formula  symmetry  system  measured  functional  remark  result
triclinic C11H8BrN3O  No. 2  -  -  r2SCAN+rVV10  -  avg. Bader charge (C) 0.37 e; avg. Bader charge (H) 0.14 e; avg. Bader charge (O) -1.23 e; avg. Bader charge (N) -1.30 e; avg. Bader charge (Br) -0.08 e
cubic ZnHf  No. 221  -  -  r2SCAN  -  Hf 5d PDOS at E_F (states/eV/Hf atom) 0.38; Zn 3d PDOS at E_F (states/eV/Zn atom) 0.007
Sc4Se3STe2  C2  +2% biaxial strain in the (010) plane  -  HSE03+SOC  -  average volume per atom 27 A^3/atom
Ru4Pt3  I4/mmm  -  -  HSE06  -  density of states within about 0.2 eV of the Fermi energy 0.626 states/eV per atom
orthorhombic InSi  No. 36  -  -  r2SCAN  -  net magnetization 0.0 μB/atom
orthorhombic AsSe (arsenic monoselenide)  No. 51  -  -  r2SCAN+rVV10  -  plasma energy ħω_p 3.91 eV; rms electron group velocity at E_F 12.9 ×10⁵ m/s; ρλ 45.2 ×10⁻¹⁶ Ω m²; smallest principal plasma frequency 0.66 eV; Drude plasma energy (maximum over directions) 6.70 eV; product of bulk resistivity and mean free path (ρ_0λ) along the optimal axis 15.6 ×10⁻¹⁶ Ω m²
HgGaSeBr  P3m1  -  -  r2SCAN+rVV10  -  V_zz(Br) 48.8 ×10²¹ V/m²; electric field gradient asymmetry η at the bromine nucleus 0.00; absolute value of the nuclear quadrupole coupling constant of bromine 365 MHz; frequency of the uppermost Br NQR line 182 MHz
Cs2Li2US4  C2/m  -  -  HSE06  -  computed electronic band gap 2.6 eV
orthorhombic AlGa2BiN4  No. 40  -  -  optB88-vdW  doubtful: it includes the strain energy of another functional's geometry  energy per atom referenced to the I-4 atomic arrangement 2.387 meV/atom
2H-BaNiO3  P63/mmc  -  -  r2SCAN+U  -  largest electro-optic tensor element r_ij 0.00 pm/V; maximum electro-optic figure of merit n³r 0.00 pm/V; maximum electro-optic figure of merit n³r/ε (ε along the field) 0.00 pm/V
SrAcAgS3  Cmcm  -  -  HSE06  -  computed lowest direct bandgap 3.16 eV; computed energy gap including spin-orbit interaction 2.92 eV; computed smallest direct gap including spin–orbit coupling (SOC) 3.16 eV
triclinic WZn2AgO6  No. 1  -  -  r2SCAN  -  energy above hull (E_hull) 92 meV/atom; atomization energy per atom 4.63 eV atom⁻¹; mass density 7.04 g/cm³; formation energy with SOC -1.545 eV atom⁻¹
orthorhombic Bi2TeO6  No. 64  electrons  -  HSE06+SOC  -  Seebeck coefficient S at T = 900 K and doping concentration 1e+18 cm⁻³ -538 uV/K; Seebeck coefficient S at T = 900 K and doping concentration 1e+19 cm⁻³ -341 uV/K; Seebeck coefficient S at T = 900 K and doping concentration 1e+20 cm⁻³ -164 uV/K; Seebeck coefficient S at T = 900 K and doping concentration 1e+21 cm⁻³ -69 uV/K
hexagonal SnAuSc  No. 194  -  -  HSE06  doubtful: it includes the strain energy of another functional's geometry  ΔE_f -0.6 eV atom⁻¹
orthorhombic WRuO4  No. 65  -  -  PET-OMAD-S (machine-learned potential)  -  average volume per atom 11 A^3/atom
GaB2NSb2  P3m1  -  -  r2SCAN  -  average volume per atom 16 A^3/atom
tetragonal AuAgPt6  No. 123  1 + 1 superlattice  -  LAK  -  average volume per atom 17 A^3/atom
Y2NiMnO6  P21/c  at 300 K  -  r2SCAN+U  -  frequency at 50% cumulative lattice thermal conductivity for 100 nm grains 91 cm^-1; frequency at 90% cumulative lattice thermal conductivity for 100 nm grains 252 cm^-1
Si (001) covered by Ta2Si, with segregated S  -  -  -  r2SCAN  -  interface energy E_int 1.28 J m-2
hexagonal Al3Pd2Ca  No. 191  -  -  r2SCAN  -  volume-specific absorption cross-section σ_abs/V of a small sphere in H₂O (400–700 nm) 29 μm²/μm³; volume-specific absorption cross-section σ_abs/V of a small sphere in H₂O (700–1350 nm) 3.7 μm²/μm³
rhombohedral Al3AsSe3  No. 160  -  -  r2SCAN+rVV10  -  shear modulus μ 34 GPa; E 84 GPa
rhombohedral barium titanium oxide  No. 160  -  BaTiO3 (P4mm): electronic permittivity 5.76 (square of refractive index)  HSE06, on the structure from r2SCAN  -  ε_∞ (HSE06) 4.85
tetragonal TiMg3SrN4  No. 88  vacancy on the Mg sublattice (VMg), site 16f at 0.02 0.41 0.56, in the growth that favours it most  -  r2SCAN with HSE06 band edges  -  formation energy (E_F = E_g/2) 3.24 eV
cubic Zn4LaCa  No. 216  -  -  r2SCAN  -  dimensionless electron–phonon coupling λ_el-ph 0.492; electronic mean free path at room temperature 5.173 nm